Calculated properties

The (110) surface of La4Os6O19 [I23] (ending in O over LaO3 and, on the other side, ending in O over Os) was studied in DFT-r2SCAN, where its surface energy averaged over both terminations equals 1.44 J/m^2 and its mean tensile surface stress averaged over in-plane directions equals 0.6 N/m. Within PET-OMat-S (machine-learned potential), orthorhombic Ag2SeSnTe2 [Cmc21, orthorhombic] is found to have a lowest q = 0 optical phonon frequency ν_opt (minus sign if imaginary) of 21.78 cm^-1. La4PS3 [I4/mmm] was studied in r²SCAN+rVV10, where its La 5d projected DOS at the Fermi level (states/eV per La atom) equals 0.66, its La 4f projected DOS at the Fermi level (states/eV per La atom) equals 0.15, its P 3p projected DOS at the Fermi level (states/eV per P atom) equals 0.094 and its S 3p projected DOS at the Fermi level (states/eV per S atom) equals 0.053. Within PBEsol+DMFT at 600 K with a fixed double counting, hexagonal N2NbV [P63/mmc, hexagonal] is found to have a magnetic-ion character at the poorer band edge in DMFT, set to 0 if gapless or if a wide band determines the gap of 0.00 %.